DFT results

At the r2SCAN+U level, Ni$_{17}$O$_{4}$(AsO$_{6}$)$_{2}$(AsO$_{4}$)$_{4}$ (P2/m, #10) shows an energy above hull of 0.0 meV/atom and a density of 5.76 g/cm³.
According to DFT-r2SCAN, Tl3Ba2PaO6 (C2/m) has an energy above hull of 68 meV/atom, a cohesive energy of 5.17 eV/atom, a density of 8.28 g/cm³ and a formation energy with spin-orbit coupling of -2.335 eV/atom.
According to DFT-r2SCAN, RbYTe$_{2}$O$_{8}$ (C2/c, #15) has an energy above hull of 0.0 meV/atom, a cohesive energy of 4.54 eV/atom, a density of 5.79 g/cm³ and a formation energy with spin-orbit coupling of -1.846 eV/atom.
In experiments on Li2CuO2 (Immm), the density is 3.68 g/cm³ (single crystal, X-ray diffraction). According to r2SCAN+U, Li$_{2}$CuO$_{2}$ (C2/m, #12) has an energy above hull of 27 meV/atom and a density of 4.00 g/cm³.
At the DFT-r2SCAN level, Na$_{2}$Tc$_{3}$O$_{7}$ (P-1, #2) shows an energy above hull of 17 meV/atom, a cohesive energy of 5.13 eV/atom and a density of 5.08 g/cm³.
According to r2SCAN+rVV10, Ba$_{2}$As$_{2}$Se$_{5}$ (P2$_{1}$, #4) has an energy above hull of 0.0 meV/atom, a cohesive energy of 3.90 eV/atom and a density of 5.19 g/cm³.
At the DFT-r2SCAN level, Cu$_{2}$O(AsO$_{4}$) (Pc, #7) shows an energy above hull of 36 meV/atom, a cohesive energy of 4.05 eV/atom and a density of 4.75 g/cm³.
According to r2SCAN+rVV10, C$_{10}$H$_{16}$N$_{2}$O$_{4}$ (P2$_{1}$, #4) has an energy above hull of 271 meV/atom, a cohesive energy of 4.48 eV/atom and a density of 1.35 g/cm³.